Simulation summary

## V₄CrW (space group P2/m)
optB88-vdW results
volume of the conventional unit cell (Z = 1): 81.00 Å³

## LaCuSe₂ (space group P2₁/c)
r2SCAN+rVV10 results
cell volume (16 atoms): 367.7 Å³
volume per atom: 22.98 Å³

## Li₃Au₃H₄F₂ (space group Cm)
r2SCAN50 results
volume of the unit cell (24 atoms): 279.1 Å³

## Si₂GeO₆ (space group C2)
PBE+U results
volume of the conventional unit cell (Z = 2): 233.3 Å³

## KAg₁₁V₄O₁₆ (space group Pbca)
DFT (LDA) results
conventional cell volume: 1688 Å³
number of atoms in the cell: 128
volume per atom: 13.19 Å³

## TaIrRh (space group P6₃/mmc)
DFT-PBEsol results
volume of the unit cell (6 atoms): 89.97 Å³

## MoPt₂Si₃ (space group Pmc2₁)
PET-OMAD-S (machine-learned potential) results
cell volume (Z = 2): 174.3 Å³

## ZrTcGa (space group Imma)
DFT (r2SCAN) results
conventional cell volume: 201.5 Å³
number of formula units Z: 4

## Hf2Ni8AsP3 (space group Amm2)
PET-OMat-S (machine-learned potential) results
cell volume V: 348.0 Å³
number of formula units Z: 2
volume per atom: 12.43 Å³

## BaSrZnAs2 (space group Cmc21)
hybrid DFT (HSE06) results
unit-cell volume (Z = 4): 579.8 Å³

## BaHg₂Tl₂ (space group I4/mmm)
DFT (r2SCAN) results
unit cell volume (Z = 2): 310.3 Å³

## NbFe₂B₄ (space group Immm)
SevenNet-0 (machine-learned potential) results
conventional cell volume: 123.5 Å³
number of formula units Z: 2
volume per atom: 8.818 Å³